Simulation summary

Compound & Symmetry & System & Functional & Remark & Result \\
\hline
triclinic C16H22Br6F2P2Sn & P-1, No. 2 & - & SevenNet-l3i5+D3(BJ) (machine-learned potential) & - & Hill shear modulus 4.66 GPa; E_Hill 12.22 GPa; νH 0.310 \\
triclinic Pb2CoTeO6 & P-1, No. 2 & - & r2SCAN+U & - & minimum Te–O interatomic distance 1.93 Å; minimum Co–O interatomic distance 2.10 Å; minimum Pb–O interatomic distance 2.59 Å \\
ordered Si0.5Ge0.5 & - & diffusion of interstitial P, ordered zinc-blende, q = +1 & CCSD(T) embedded in RPA+ & The region's orbitals weren't clearly set apart from the rest in both structures, so the two regions may not be alike; The program warned of embedding_orbital_count_uncertain & E_mig for diffusion in three dimensions 0.42 eV \\
tetragonal Ag2HgSiS4 & I-42m, No. 121 & S vacancy & r2SCAN with HSE06 band edges & - & (2+/0) CTL above the VBM 0.58 eV; (2+/0) CTL below the CBM 0.95 eV \\
tetragonal FeNi3Al4 & P4/mmm, No. 123 & (100) in-plane biaxial strain of +2.4%, no out-of-plane cell relaxation & GGA-PBEsol & - & minimum optical phonon frequency ω_min at the Γ point (imaginary modes negative) 113.2 cm^-1 \\
Al9Sb5Te6 & Pmm2 & temperature: 300 & r2SCAN+rVV10 & - & maximum directional lattice thermal conductivity at 300 K from the Boltzmann transport equation with r2SCAN 9.06 W/mK; isotopically pure average lattice thermal conductivity at 300 K (r2SCAN, BTE) 5.12 W/mK; four-phonon scattering fraction for heat-carrying modes at 300 K from the Boltzmann transport equation with r2SCAN 12.1 %; Λ at κ_cum/κL = 0.5 (r2SCAN phonon BTE, 300 K) 45.3 nm; lattice thermal conductivity along the a axis at 300 K from the Boltzmann transport equation with r2SCAN 9.06 W/mK; BTE-calculated b-direction phonon thermal conductivity κph at 300 K in r2SCAN 3.55 W/mK \\
a-GeTeSe (atomic ratio Ge:Te:Se = 20:74:6) & - & - & r2SCAN+rVV10 & a learned potential made the glass; its conductivities tend to be high & minimum thermal conductivity at 300 K (Cahill-Pohl model) 0.22 W/mK; Cahill-Pohl minimum thermal conductivity at high temperature 0.23 W/mK; compressional wave velocity 2.12 km/s; transverse sound speed cT 1.14 km/s \\
orthorhombic KMn2FeO6 & Cmcm, No. 63 & - & r2SCAN+U & - & atomic volume 14.0 Å3/atom \\
monoclinic EuCo3O6 & C2/m, No. 12 & - & HSE & - & calculated bandgap energy 2.13 eV \\
AlB2-type hafnium diboride & P6/mmm, No. 191 & ε_[0001] = +1%, uniaxial & TPSS & - & electronic DOS in a window of about ±0.2 eV centered on the Fermi energy 0.101 states/eV per atom; energy relative to the unstrained structure 1.249 meV atom⁻¹; uniaxial stress (+ tensile, − compressive) 4.186 GPa \\
YInS3 & P21/m & - & r2SCAN+rVV10 & - & mass density 3.65 g cm⁻³; energy above the lowest-energy combination of other phases 80 meV atom⁻¹; atomisation energy per atom 4.76 eV atom⁻¹ \\
monoclinic NbIr & P21/m, No. 11 & - & r²SCAN & - & product of resistivity and electron mean free path along the least favourable axis 18.3 ×10⁻¹⁶ Ω m² \\
trigonal PbCdSnTe3 & P3m1, No. 156 & - & WC & - & electronic DOS in a window of about ±0.2 eV centered on the Fermi energy 0.104 states/eV per atom \\
tetragonal TaV2Ga2 & P4/mbm, No. 127 & - & r²SCAN & - & Ga 4p orbital occupancy per atom 2.5; normalized first moment of the occupied Ga 4p projected density of states about EF -3.22 eV \\
triclinic Cu3TaNbO8 & P1, No. 1 & - & r2SCAN+U & - & E_hull 20 meV atom⁻¹; mass density 6.57 g cm⁻³; formation energy per atom including spin-orbit coupling -2.026 eV atom⁻¹ \\
Rb2CrF5 & P4/mmm & +3% biaxial strain in the (001) plane & DFT-LDA & - & net spin moment 0.00 μ_B/atom \\